First-principles data

Cs₃SeO₄F in P4̄3m by DFT (PBEsol) => conventional cell volume 217.3 Å³, number of formula units Z 1
rubidium neptunium plutonium oxide Rb₄NpPu₃O₈ in R3̄m by r2SCAN meta-GGA => conventional cell volume (hexagonal axes) 889.0 Å³, number of formula units Z 3
ZnSeSC₂O₆F₆ in R3 by SevenNet-0+D3(BJ) (machine-learned potential) => conventional cell volume (hexagonal axes) 687.2 Å³, number of atoms in the cell 51
NaCl-type LaN by r²SCANh => conventional cell volume 148.9 Å³, number of formula units Z 4, volume per atom 18.61 Å³
indium vanadium nickel selenide InV₄NiSe₈ in F4̄3m by PET-OMat-S (machine-learned potential) => conventional cell volume 1188 Å³, number of formula units Z 4
intermetallic FeNi₂ in Cmmm by AM05 => conventional cell volume (12 atoms) 127.4 Å³
rubidium manganese gold telluride RbMnAuTe₂ in Cmme by r²SCAN+rVV10 => conventional cell volume 635.4 Å³, number of formula units Z 4, volume per atom 31.77 Å³
strontium zirconium niobium oxide Sr₂ZrNbO₆ in P4/mmm by SevenNet-l3i5 (machine-learned potential) => conventional cell volume 142.2 Å³, number of atoms in the cell 10, volume per atom 14.22 Å³
cesium rubidium strontium chloride CsRbSr₂Cl₆ in Cmmm by PET-OMat-S+D3(BJ) (machine-learned potential) => conventional cell volume 688.6 Å³, number of formula units Z 2, volume per atom 34.43 Å³
intermetallic Co₉Mn₅ in P3m1 by DFT (PBEsol) => conventional cell volume 141.3 Å³, number of atoms in the cell 14, volume per atom 10.09 Å³
aluminum indium nitride AlIn₃N₄ in P4̄3m by PET-OMat-S (machine-learned potential) => conventional cell volume 116.3 Å³, number of formula units Z 1
Cd₂HgS₂Se in R3m by r2SCAN meta-GGA => conventional cell volume (hexagonal axes, Z = 3) 482.8 Å³, volume per atom 26.82 Å³
hafnium tin telluride HfSnTe₄ in I4̄ by DFT (PBEsol) => conventional cell volume 432.4 Å³, number of atoms in the cell 12, volume per atom 36.03 Å³
Ga₂Al₂N₂PAs in Pm by MACE-MPA-0 (machine-learned potential) (remark: doubtful: it relaxed to a cell whose proportions differ from the given one's by over 8%) => conventional cell volume 126.1 Å³, number of atoms in the cell 8
tin oxide SnO₂ in Fd3̄m by rigid-ion Morse (force field) => conventional cell volume (Z = 16) 727.0 Å³
ordered Nb₀.₅Ta₀.₅TiSi₂ in Pmm2 by PET-MAD-S 1.6 (machine-learned potential) => conventional cell volume 121.9 Å³, number of atoms in the cell 8
tantalum tungsten molybdenum arsenide TaWMo₂As₄ in Pmm2 by DFT (PBE) => conventional cell volume (16 atoms) 266.9 Å³, volume per atom 16.68 Å³
Ga2Te3 in Cc by DFT-LDA => conventional cell volume (20 atoms) 598.9 Å³
barium rhenium oxide Ba₂Re₂O₉ in P4/nmm by DFT (PBEsol) => conventional cell volume (Z = 2) 430.6 Å³
Y₂SiO₅ in P2₁/c by r2SCAN meta-GGA => conventional cell volume (Z = 4) 400.0 Å³
intermetallic W₂CrMn₃ in R3̄m by r2SCAN meta-GGA => conventional cell volume (hexagonal axes) 234.5 Å³, number of atoms in the cell 18, volume per atom 13.03 Å³
Sr4Cu2O7 in P21/c by r2SCAN meta-GGA => conventional cell volume (Z = 2) 359.6 Å³, volume per atom 13.83 Å³
ordered Mg₀.₅Zn₀.₅O in R3̄m by DFT-LDA => conventional cell volume (hexagonal axes, 12 atoms) 110.6 Å³, volume per atom 9.217 Å³
YScO3 in R3c by SevenNet-l3i5 (machine-learned potential) => conventional cell volume (hexagonal axes, Z = 6) 396.0 Å³
LiF in Fm-3m by r2SCAN meta-GGA => conventional cell volume 62.85 Å³, number of formula units Z 4
intermetallic V₃Mo₅ in P4/mmm by PET-OMat-S (machine-learned potential) => conventional cell volume (Z = 1) 118.6 Å³, volume per atom 14.82 Å³
Na2ZnSiSe2S2 in C2 by MACE-MPA-0 (machine-learned potential) => conventional cell volume 381.9 Å³, number of atoms in the cell 16
AlTi₄PN₂ in P6̄m2 by DFT (PBEsol) => conventional cell volume (Z = 1) 99.12 Å³
Ga₂In₂N₃Sb in Amm2 by PET-OMAD-S (machine-learned potential) => conventional cell volume 277.2 Å³, number of atoms in the cell 16
lutetium nickel silicide LuNiSi₃ in Cmmm by r2SCAN meta-GGA => conventional cell volume (Z = 4) 312.4 Å³
praseodymium cadmium antimonide Pr₂Cd₃Sb₄ in Pnma by r²SCAN+rVV10 => conventional cell volume 1109 Å³, number of formula units Z 4
magnesium gallium arsenide Mg₃GaAs in Pm3̄m by r2SCAN meta-GGA => conventional cell volume (Z = 1) 122.1 Å³